Calculated properties

Formula & Symmetry & Case & Functional & Result \\
\hline
monoclinic Zr$_{6}$GeAs$_{3}$P$_{2}$ & C2/m, #12 & - & r2SCAN meta-GGA & E_above_hull 62 meV atom⁻¹; cohesive energy 5.76 eV atom⁻¹; DOS at E$_{F}$ 0.40 per eV per atom; unrenormalised electronic heat capacity coefficient 11.3 mJ/(mol K²); density 6.35 g/cc \\
orthorhombic VPSe & Immm, #71 & lattice fixed to that of NbPSe & PBEsol+DMFT & linear specific heat coefficient γ 8.697 mJ/(mol K²) \\
TiRe2S4Se2 & P3m1 & at 2 GPa & PBEsol+DMFT & linear specific heat coefficient γ 15.381 mJ/(mol K²) \\
HfRhAl2 & Cmcm & - & r2SCAN meta-GGA & E_above_hull 54 meV atom⁻¹; cohesive energy 5.55 eV atom⁻¹; DOS at E$_{F}$ 0.46 per eV per atom; unrenormalised electronic heat capacity coefficient 4.28 mJ/(mol K²); density 8.41 g/cc; SOC-corrected formation energy -0.801 eV atom⁻¹ \\
monoclinic La-Pd-Cu compound La$_{4}$Pd$_{5}$Cu$_{2}$ & P2/m, #10 & - & r2SCAN meta-GGA & E_above_hull 20 meV atom⁻¹; cohesive energy 4.70 eV atom⁻¹; DOS at E$_{F}$ 0.50 per eV per atom; unrenormalised electronic heat capacity coefficient 13.0 mJ/(mol K²); density 8.27 g/cc \\
monoclinic Cu-Au-Ga compound Cu$_{6}$Au$_{3}$Ga & P2$_{1}$/m, #11 & - & r2SCAN meta-GGA & E_above_hull 30 meV atom⁻¹; cohesive energy 3.69 eV atom⁻¹; DOS at E$_{F}$ 0.28 per eV per atom; unrenormalised electronic heat capacity coefficient 6.6 mJ/(mol K²); density 12.63 g/cc; SOC-corrected formation energy -0.056 eV atom⁻¹ \\
tetragonal scandium zirconium nickel antimonide ScZrNi$_{2}$Sb$_{2}$ & I-42d, #122 & - & r2SCAN meta-GGA & E_above_hull 4 meV atom⁻¹; cohesive energy 4.87 eV atom⁻¹; DOS at E$_{F}$ 0.40 per eV per atom; unrenormalised electronic heat capacity coefficient 5.70 mJ/(mol K²); density 7.30 g/cc; SOC-corrected formation energy -0.850 eV atom⁻¹ \\
Sr3ScTa2O9 & P-3m1 & - & r2SCAN meta-GGA & E_above_hull 41 meV atom⁻¹; cohesive energy 6.75 eV atom⁻¹; DOS at E$_{F}$ 0.20 per eV per atom; unrenormalised electronic heat capacity coefficient 7.2 mJ/(mol K²); density 6.82 g/cc; SOC-corrected formation energy -3.359 eV atom⁻¹ \\